First-principles data

Zn₄Al [R3̄m] by GGA-PBEsol => cell volume (hexagonal axes, 15 atoms) 219.1 Å³
V₆Rh₅Ir [C2/m] by r²SCAN => unit cell volume (Z = 2) 325.7 Å³, volume per atom 13.57 Å³
ZnVO₃ [Cmcm] by GGA-PBEsol => conventional cell volume (Z = 4) 276.2 Å³
LiMn₂SnSe₄ [I4̄2m] by GGA-PBE => volume of the unit cell (Z = 2) 419.5 Å³, volume per atom 26.22 Å³
Mn₃Ni₄Ge₄ [Immm] by r²SCAN => volume of the conventional unit cell 302.1 Å³, number of atoms in the cell 22
MnCu4In3 [P3m1] by r²SCAN => conventional cell volume (Z = 1) 136.5 Å³
ZrCo3Rh4 [P4/mmm] by r²SCAN => unit cell volume (Z = 1) 110.9 Å³, volume per atom 13.86 Å³
Hf4TaN4 [I4/m] by r2SCAN+SOC => volume of the conventional unit cell 224.6 Å³, number of atoms in the cell 18
WMoSSe3 [P21/m] by vdW-DF2 => cell volume 276.1 Å³, number of formula units Z 2
MnP-type WP [Pnma] by LDA => volume of the conventional unit cell (8 atoms) 113.4 Å³
Fr2NaFeCl6 [Fm-3m] by HSE => unit-cell volume 1169 Å³, number of atoms in the cell 40, volume per atom 29.22 Å³
BAs (boron monoarsenide) [P6₃/mmc] by vdW-DF-cx => volume of the unit cell 71.76 Å³, number of atoms in the cell 4
Ba3As2S8 [P-3m1] by HSE => volume of the unit cell (13 atoms) 351.6 Å³, volume per atom 27.05 Å³
Hf₂Al [Cmcm] by PET-MAD-S 1.6 (machine-learned potential) => conventional cell volume 238.1 Å³, number of formula units Z 4, volume per atom 19.85 Å³
InAu₂SnBi [C2/m] by r²SCAN => cell volume 506.5 Å³, number of formula units Z 4, volume per atom 25.32 Å³
VPtNi [Imm2] by GGA-PBE => unit cell volume (Z = 2) 78.87 Å³, volume per atom 13.14 Å³
MgSn₂BiAs [Cmc2₁] by GGA-PBEsol => volume of the conventional unit cell 523.2 Å³, number of atoms in the cell 20
Nb₆MoRh [Cmmm] by HISS => unit cell volume 268.3 Å³, number of atoms in the cell 16
Mo₅Ni [C2/m] by GGA-PBEsol => cell volume 176.5 Å³, number of atoms in the cell 12
In3GaAs2Sb2 [Fmm2] by GGA-PBEsol => cell volume 949.1 Å³, number of atoms in the cell 32
FeCo₃ [I4/mmm] by r2SCAN+rVV10 => unit cell volume 87.48 Å³, number of atoms in the cell 8, volume per atom 10.93 Å³
Zr₃NbAl₂C₂ [P3m1] by r2SCAN+D3(BJ) => cell volume V (Z = 1) 130.8 Å³
Cd2ZnS3 [P3m1] by LDA => cell volume V (6 atoms) 134.4 Å³, volume per atom 22.40 Å³
Tb₂Pd₂In [P4/mbm] by MACE-MPA-0 (machine-learned potential) => unit cell volume (10 atoms) 226.5 Å³
Ta₃Pt₂Ni [P2₁/m] by r²SCAN => unit-cell volume 194.6 Å³, number of atoms in the cell 12, volume per atom 16.22 Å³
GeBr2 [P-3m1] by r2SCAN+rVV10 => cell volume 87.17 Å³, number of atoms in the cell 3
NaCuS [F4̄3m] by PET-MAD-S 1.6+D3(BJ) (machine-learned potential) => cell volume 203.5 Å³, number of formula units Z 4
InGeAsS [P63mc] by r2SCAN+rVV10 => unit-cell volume 201.1 Å³, number of formula units Z 2
In₄AlGaN₆ [Pm] by GFN1-xTB (tight binding) => conventional cell volume 186.4 Å³, number of atoms in the cell 12
zinc-blende calcium monoselenide by r²SCAN => volume of the unit cell (8 atoms) 282.2 Å³
Cd2ZnSTe2 [I-4m2] by PET-OMAD-S+D3(BJ) (machine-learned potential) => conventional cell volume 333.7 Å³, number of atoms in the cell 12
W₂Re₁₀C₇ [R3̄m] by r²SCAN => conventional cell volume (hexagonal axes, 57 atoms) 642.4 Å³, volume per atom 11.27 Å³